Simulation summary

[HSE06 hybrid DFT] BaGa2H2 (P-3m1, trigonal): theoretical bandgap energy = 0.00 eV
[r2SCAN meta-GGA] Co2(OH)3Cl (cobalt hydroxychloride) (R-3m, rhombohedral): theoretical bandgap energy = 1.47 eV
[HSE06 hybrid DFT] Hg3Ta2O2F8 (P21/c, monoclinic): theoretical bandgap energy = 2.84 eV
[an optimally tuned hybrid with spin-orbit coupling] Cs2Pt3Se4 (Fmmm, orthorhombic): theoretical bandgap energy = 2.41 eV
[DFT (PBE)] NbPt3 (I4/mmm, tetragonal): theoretical bandgap energy = 0.00 eV
[HSE06@PBE] Al2AsSb (R3m, rhombohedral), -0.75% biaxial strain in the (0001) plane: theoretical bandgap energy = 1.00 eV
[r2SCAN meta-GGA] SrCuSi3 (I4mm, tetragonal): theoretical bandgap energy = 0.00 eV
[r2SCAN meta-GGA] In2AlSb2As (I-4m2, tetragonal): theoretical bandgap energy = 0.46 eV
[r2SCAN meta-GGA] Y4Rh4Si7 (Cmcm, orthorhombic): theoretical bandgap energy = 0.00 eV
[r2SCAN meta-GGA] TiNbCN (P4/mmm, tetragonal): theoretical bandgap energy = 0.00 eV
[r2SCAN meta-GGA] CaNbO2F3 (Cc): theoretical bandgap energy = 4.07 eV
[DFT-LDA] MgO (magnesia): theoretical bandgap energy = 4.67 eV [lab value: band gap 8.0 eV (NaCl type)]